Computed values

Experiment gives KF·2H2O (Pmc21) a refractive index of 1.35 and a refractive index of 1.352 (at 589 nm). KF·2H2O [Pmc21] was studied in r2SCAN and r2SCAN+rVV10, where its n (E ∥ a) equals 1.381, its refractive index for light polarized along the b axis equals 1.374 and its nc equals 1.387.
Zn4CdSe5 [R3m, #160] was studied in r²SCAN, where its ordinary index of refraction no (E ⊥ c) equals 2.541 and its nc equals 2.558.
Within r2SCAN and r2SCAN+rVV10, Ag2AsPSe4 [P1, #1] is found to have an index of refraction (polarization at polar angle 89° from z, azimuth 50° from x) of 2.590, an index of refraction (polarization at polar angle 29° from z, azimuth −42° from x) of 2.929 and an index of refraction (polarization at polar angle 61° from z, azimuth 140° from x) of 3.008.
La3YSc4O12 [Pm] was studied in r²SCAN, where its refractive index for light polarized along the b axis equals 2.111, its index of refraction (polarization at polar angle 19° from z, azimuth 180° from x) equals 2.139 and its index of refraction (polarization at polar angle 71° from z, azimuth 0° from x) equals 2.156.
Experiment gives In2Zn2O5 (phase not stated) a refractive index of 2.4 (film, approximate value). In2Zn2O5 [R3m, #160] was studied in r²SCAN, where its ordinary index of refraction no (E ⊥ c) equals 2.117 and its nc equals 2.088.
RbScSe2O6 [P6_3mc, #186] was studied in r²SCAN, where its ordinary index of refraction no (E ⊥ c) equals 1.839 and its nc equals 1.613.
MoWSeS3 [P3m1, #156] was studied in r²SCAN, where its ordinary index of refraction no (E ⊥ c) equals 3.797 and its nc equals 2.416.
ZnCd3Te4 [I-42m, #121] was studied in r2SCAN and r2SCAN+rVV10, where its ordinary index of refraction no (E ⊥ c) equals 2.760 and its nc equals 2.750.